r2SCAN+rVV10 gives TlCmS2 [R-3m] a sizes of spin moments (with spin-orbit coupling, Cm) of 6.51 μB.

r2SCAN+rVV10 predicts that PbAmI4 (lead americium iodide) [C2/m] has a sizes of spin moments (with spin-orbit coupling, Am) of 6.50 μB.

r2SCAN+rVV10 predicts that K2NaPuCl6 (potassium sodium plutonium chloride) [P2_1/c] has a sizes of spin moments (with spin-orbit coupling, Pu) of 4.53 μB.